Computed values

[r²SCAN+U] CoVO4 (R-3): volume of the unit cell (hexagonal axes) = 433.1 Å³, number of atoms in the cell = 36, volume per atom = 12.03 Å³
[DFT-r2SCAN] La2Rh4ZnGa3 (P-4m2): cell volume V (Z = 1) = 187.4 Å³
[DFT-r2SCAN] W7Co (C2/m) (remark: not the ground state): unit cell volume = 247.2 Å³, number of formula units Z = 2
[MACE-MPA-0 (machine-learned potential)] tetragonal USbS (I4/mmm, tetragonal): unit cell volume = 279.8 Å³, number of formula units Z = 4
[PET-OMat-S (machine-learned potential)] wurtzite GaP (P63mc): cell volume V (Z = 2) = 83.61 Å³
[BLYP] orthorhombic Ga₂Ru (Fddd, orthorhombic): volume of the conventional unit cell (Z = 8) = 368.4 Å³
[r²SCANh] trigonal TiCrSi₃C₅ (P3m1, trigonal): volume of the conventional unit cell = 110.6 Å³, number of atoms in the cell = 10, volume per atom = 11.06 Å³
[DFT-r2SCAN] Nb2Mn3Al (Cmmm): unit cell volume (Z = 2) = 182.7 Å³